Ce$_6$NbO$_{12}$ in R-3, no. 148
functional: Boltzmann equation in r²SCAN
remark: without scattering by electrons or spins; metallic, and in good metals electrons carry most of the heat; the lattice part leaves out scattering by electrons, so may be too high
max-to-min anisotropy ratio of the phonon thermal conductivity at 300 K from r²SCAN BTE calculations: 1.21
κ$_{lat}$ along the lowest-conductivity axis (T = 300 K, BTE, r²SCAN): 4.67 W/(m K)
avg. lattice thermal conductivity (LTC) at 300 K with the r2SCAN meta-GGA: 4.99 W/(m K)